Within DFT (r2SCAN), AuC4LiSr [P1] is found to have a total magnetic moment of 0.00 μB/formula unit.
Within B3LYP, Si3Ti5 [P6_3/mcm] is found to have a total spin moment of 0.00 μB/formula unit.
Within DFT (PBEsol), LaO2SV [P4/mmm] (remark: doubtful; another spin order may be lower) is found to have a magnetic moment of 1.07 μB/formula unit.
Cu2ZnSiSe3S [P1] was studied in DFT (r2SCAN), where its total spin moment equals 0.00 μB per formula unit.
Within DFT (r2SCAN), Y2Ge [Cmcm] is found to have a magnetic moment of 0.00 μB/formula unit.
Within DFT (r2SCAN), Al2MnTi [P4/mmm] is found to have a total magnetic moment per formula unit of 4.19 μ_B.
Within DFT (r2SCAN), Li5P [R3m] is found to have a magnetic moment of 0.00 μB per formula unit.
Within DFT (r2SCAN), Al2C [P-3m1] is found to have a magnetic moment of 0.00 μB/formula unit.
Co2LaRu2Y [P-4m2] was studied in DFT (PBEsol) (remark: the magnetic order is undecided), where its total magnetic moment equals 0.00 μB per formula unit.
Within DFT (r2SCAN), O31Ti16 [C2/m] (remark: the magnetic order is undecided) is found to have a magnetic moment of 1.16 μB per formula unit.
CdTe was studied in HSE06+D3, where its total spin moment equals 0.00 μB per formula unit.
Within r2SCAN+rVV10, Cl4CuI2 [Iba2] is found to have a net moment of 1.00 μB/formula unit.
Co4FeMn5 [P4/mmm] was studied in DFT (r2SCAN), where its total magnetic moment equals 18.16 μB per formula unit.
Within rVV10, GeMnSe4 [C2/m] (remark: another spin order may be lower) is found to have a total magnetic moment per formula unit of 2.54 μB.
Within DFT (PBEsol), Al4Cu3Ga4Ni [P-43m] is found to have a total spin moment of 0.00 μB per formula unit.
Within hybrid DFT (HSE06), Li4Mg4N20Ta7VZn4 [P1] is found to have a magnetic moment per formula unit of 0.00 μB.
Ga2IrO6 [P4_2/mnm] was studied in DFT (r2SCAN), where its net moment equals 0.00 μB/formula unit.
Within DFT (PBEsol), Ce2H4Te [R-3m] (remark: another spin order may be lower) is found to have a total magnetic moment of 2.00 μB per formula unit.
Within r2SCAN+U, stibivanite-2M (O5Sb2V) is found to have a magnetic moment of 0.00 μB per formula unit.
Si3O2F6 [C2/c] was studied in hybrid DFT (HSE06), where its total spin moment equals 0.00 μB/formula unit.
Within r2SCAN+rVV10, AgBi2NaRh2 [P-3m1] is found to have a magnetic moment of 0.00 μB/formula unit.
chalcopyrite-type P2SnZn was studied in DFT (r2SCAN), where its magnetic moment equals 0.00 μB/formula unit.
LiMg2Y [Fm-3m] was studied in DFT (r2SCAN), where its total magnetic moment equals 0.00 μB/formula unit.
CdHo2S4 [Fd-3m] was studied in r2SCAN+rVV10 (remark: 4f moments left out), where its magnetic moment equals 0.00 μB per formula unit.